Computed values

non-crystalline Si₀.₆₈Ca₀.₃₂O₀.₆₀₉N₀.₇₁₄ was studied in r2SCAN+rVV10 (remark: a learned potential made the glass; this method failed its lab check; its conductivities tend to be low), where its Allen-Feldman thermal conductivity (100 K) equals 0.449 W/(m K), its Allen-Feldman thermal conductivity (150 K) equals 0.654 W/(m K), its Allen-Feldman thermal conductivity (200 K) equals 0.798 W/(m K), its Allen-Feldman thermal conductivity (250 K) equals 0.902 W/(m K), its Allen-Feldman thermal conductivity (400 K) equals 1.08 W/(m K) and its Allen-Feldman thermal conductivity (500 K) equals 1.14 W/(m K).

Within r2SCAN+rVV10, non-crystalline Zr₀.₅₁Si₀.₄₉O₁.₁₅N₀.₅₆₇ (remark: a learned potential made the glass; this method failed its lab check; its conductivities tend to be low) is found to have a Allen-Feldman thermal conductivity (600 K) of 1.06 W/(m K).

Within r2SCAN+rVV10, non-crystalline Ge₂₀Te₇₄Se₆ (remark: a learned potential made the glass; this method failed its lab check; its conductivities tend to be low) is found to have a Allen-Feldman thermal conductivity (100 K) of 0.117 W/(m K), a Allen-Feldman thermal conductivity (150 K) of 0.120 W/(m K), a Allen-Feldman thermal conductivity (200 K) of 0.122 W/(m K), a Allen-Feldman thermal conductivity (250 K) of 0.123 W/(m K), a Allen-Feldman thermal conductivity (400 K) of 0.123 W/(m K) and a Allen-Feldman thermal conductivity (500 K) of 0.123 W/(m K).

non-crystalline Ge₃₁Sb₃₇Se₃₂ was studied in r2SCAN+rVV10 (remark: a learned potential made the glass; this method failed its lab check; its conductivities tend to be low), where its Allen-Feldman thermal conductivity (600 K) equals 0.171 W/(m K).

Within r2SCAN+rVV10, non-crystalline Ge₂₃Te₇₇ (remark: a learned potential made the glass; this method failed its lab check; its conductivities tend to be low) is found to have a Allen-Feldman thermal conductivity (600 K) of 0.125 W/(m K).

Within r2SCAN+rVV10, non-crystalline Si₄₃C₃₆H₂₁ (2.448 g/cc) (remark: a learned potential made the glass; this method failed its lab check; its conductivities tend to be low) is found to have a Allen-Feldman thermal conductivity (600 K) of 1.21 W/(m K).

non-crystalline Si₈₇.₅H₁₂.₅ (at.%, 2.4 g/cc) was studied in r2SCAN+rVV10 (remark: a learned potential made the glass; this method failed its lab check; its conductivities tend to be low), where its Allen-Feldman thermal conductivity (600 K) equals 0.769 W/(m K).

Within r2SCAN+rVV10, non-crystalline Ge₂₁Te₁₄S₆₅ (remark: a learned potential made the glass; this method failed its lab check; its conductivities tend to be low) is found to have a Allen-Feldman thermal conductivity (600 K) of 0.164 W/(m K).

non-crystalline Si₅₂B₄₂C₆ (2.485 g/cc) was studied in r2SCAN+rVV10 (remark: a learned potential made the glass; this method failed its lab check; its conductivities tend to be low), where its Allen-Feldman thermal conductivity (600 K) equals 0.907 W/(m K).

non-crystalline B₄₅C₃₇H₁₈ (2.397 g/cc) was studied in r2SCAN+rVV10 (remark: a learned potential made the glass; the glass is under strong stress; this method failed its lab check; its conductivities tend to be low), where its Allen-Feldman thermal conductivity (600 K) equals 2.27 W/(m K).

amorphous Hf36La26Si26Ti12 oxide was studied in r2SCAN+rVV10 (remark: a learned potential made the glass; this method failed its lab check; its conductivities tend to be low), where its Allen-Feldman thermal conductivity (100 K) equals 0.348 W/(m K), its Allen-Feldman thermal conductivity (150 K) equals 0.471 W/(m K), its Allen-Feldman thermal conductivity (200 K) equals 0.561 W/(m K), its Allen-Feldman thermal conductivity (250 K) equals 0.627 W/(m K), its Allen-Feldman thermal conductivity (400 K) equals 0.736 W/(m K) and its Allen-Feldman thermal conductivity (500 K) equals 0.771 W/(m K).

non-crystalline Ge₃₂Te₂₄Se₂₅S₁₉ was studied in r2SCAN+rVV10 (remark: a learned potential made the glass; this method failed its lab check; its conductivities tend to be low), where its Allen-Feldman thermal conductivity (100 K) equals 0.124 W/(m K), its Allen-Feldman thermal conductivity (150 K) equals 0.131 W/(m K), its Allen-Feldman thermal conductivity (200 K) equals 0.134 W/(m K), its Allen-Feldman thermal conductivity (250 K) equals 0.136 W/(m K), its Allen-Feldman thermal conductivity (400 K) equals 0.138 W/(m K) and its Allen-Feldman thermal conductivity (500 K) equals 0.138 W/(m K).

Within r2SCAN+rVV10, amorphous Al47Si35Ti11Ba7 oxide (remark: a learned potential made the glass; this method failed its lab check; its conductivities tend to be low) is found to have a Allen-Feldman thermal conductivity (600 K) of 1.14 W/(m K).

amorphous Zn50Ga27Si17Ge6 oxide was studied in r2SCAN+rVV10 (remark: a learned potential made the glass; this method failed its lab check; its conductivities tend to be low), where its Allen-Feldman thermal conductivity (100 K) equals 0.431 W/(m K), its Allen-Feldman thermal conductivity (150 K) equals 0.548 W/(m K), its Allen-Feldman thermal conductivity (200 K) equals 0.622 W/(m K), its Allen-Feldman thermal conductivity (250 K) equals 0.670 W/(m K), its Allen-Feldman thermal conductivity (400 K) equals 0.746 W/(m K) and its Allen-Feldman thermal conductivity (500 K) equals 0.770 W/(m K).

non-crystalline Si₃₆B₅₈C₆ (2.074 g/cc) was studied in r2SCAN+rVV10 (remark: a learned potential made the glass; this method failed its lab check; its conductivities tend to be low), where its Allen-Feldman thermal conductivity (600 K) equals 0.858 W/(m K).

Within r2SCAN+rVV10, non-crystalline 74.2SiO₂·7.9Al₂O₃·13.5TiO₂·4.5B₂O₃ (remark: a learned potential made the glass; this method failed its lab check; its conductivities tend to be low) is found to have a Allen-Feldman thermal conductivity (600 K) of 1.07 W/(m K).